Simulation summary

| formula | symmetry | method | remark | result |
|---|---|---|---|---|
| Ta4Tc | #87 | r²SCAN | - | second-largest principal plasma energy ħω_p as a fraction of the largest 0.76; fraction of incident solar radiation absorbed by a flat surface 38 %; visible light transmittance of a film 200 nm thick 0.00 %; localised surface plasmon Q factor (−ε1/ε2) for 555 nm light 0.00; optical reflectance for 555 nm light 53 %; reflectivity difference ΔR between polarisations at λ = 555 nm 2 points |
| Zr9Ru | P4/m | r²SCAN | - | second-largest principal plasma energy ħω_p as a fraction of the largest 0.64; fraction of incident solar radiation absorbed by a flat surface 37 %; visible light transmittance of a film 10 nm thick 24 %; localised surface plasmon Q factor (−ε1/ε2) for 633 nm light 0.16; optical reflectance for 633 nm light 55 %; reflectivity difference ΔR between polarisations at λ = 633 nm 1 points |
| BaLa2O2 | #139 | r²SCAN | - | second-largest principal plasma energy ħω_p as a fraction of the largest 1; fraction of incident solar radiation absorbed by a flat surface 64 %; visible light transmittance of a film 200 nm thick 0.00 %; localised surface plasmon Q factor (−ε1/ε2) for 555 nm light 0.02; optical reflectance for 555 nm light 29 %; reflectivity difference ΔR between polarisations at λ = 555 nm 3 points |
| Ag2TeS | #36 | r2SCAN+rVV10 | - | second-largest principal plasma energy ħω_p as a fraction of the largest 1; fraction of incident solar radiation absorbed by a flat surface 69 %; visible light transmittance of a film 200 nm thick 1 %; localised surface plasmon Q factor (−ε1/ε2) for 555 nm light 0.00; optical reflectance for 555 nm light 32 %; reflectivity difference ΔR between polarisations at λ = 555 nm 13 points |
| La2Te | #139 | r2SCAN+rVV10 | - | second-largest principal plasma energy ħω_p as a fraction of the largest 1; fraction of incident solar radiation absorbed by a flat surface 42 %; visible light transmittance of a film 10 nm thick 43 %; localised surface plasmon Q factor (−ε1/ε2) for 633 nm light 0.56; optical reflectance for 633 nm light 61 %; reflectivity difference ΔR between polarisations at λ = 633 nm 11 points |
| Mg17Ga12 | #217 | r²SCAN | - | second-largest principal plasma energy ħω_p as a fraction of the largest 1; fraction of incident solar radiation absorbed by a flat surface 18 %; visible light transmittance of a film 10 nm thick 11 %; localised surface plasmon Q factor (−ε1/ε2) for 250 nm light 3.86; optical reflectance for 250 nm light 84 %; reflectivity difference ΔR between polarisations at λ = 250 nm 0 points |
| La2CoSb4 | P-4m2 | r²SCAN | - | second-largest principal plasma energy ħω_p as a fraction of the largest 0.84; fraction of incident solar radiation absorbed by a flat surface 44 %; visible light transmittance of a film 200 nm thick 0.00 %; localised surface plasmon Q factor (−ε1/ε2) for 555 nm light 0.00; optical reflectance for 555 nm light 45 %; reflectivity difference ΔR between polarisations at λ = 555 nm 9 points |
| Hg5Se4S | #160 | r2SCAN+rVV10 | only rough, in a semimetal | second-largest principal plasma energy ħω_p as a fraction of the largest 1 |
| Ca3LaIr | #63 | r²SCAN | - | second-largest principal plasma energy ħω_p as a fraction of the largest 0.99; fraction of incident solar radiation absorbed by a flat surface 40 %; visible light transmittance of a film 10 nm thick 45 %; localised surface plasmon Q factor (−ε1/ε2) for 633 nm light 0.57; optical reflectance for 633 nm light 58 %; reflectivity difference ΔR between polarisations at λ = 633 nm 10 points |
| Sc2BiO | #129 | r²SCAN | - | second-largest principal plasma energy ħω_p as a fraction of the largest 1; fraction of incident solar radiation absorbed by a flat surface 60 %; visible light transmittance of a film 10 nm thick 27 %; localised surface plasmon Q factor (−ε1/ε2) for 633 nm light 0.00; optical reflectance for 633 nm light 41 %; reflectivity difference ΔR between polarisations at λ = 633 nm 6 points |